Compound  Space group  System  Theory  Remark  Volume [Å³/atom]
Ir2Ge3 (iridium germanide)  R-3c, no. 167  -  r²SCAN  -  18
BFCl2  Cmcm  at 3 GPa  HSE06+D3  -  19
intermetallic CoCuPd8  Cmmm, no. 65  at 6 GPa  r²SCAN  -  14
Mn2MoGa  P4/mmm  -  r²SCAN  -  15
Sr2SnGaSi  Pm  -  r2SCAN+SOC  -  28
PbHg2S3  P3m1  -  r²SCAN  doubtful: two programs disagree under PBEsol  29
Zn2In3Sn2N7 (zinc indium tin nitride)  P3, no. 143  -  r2SCAN+rVV10  -  14
Rb4AgCl6 (rubidium silver chloride)  P4/mnc, no. 128  -  r2SCAN+rVV10  -  30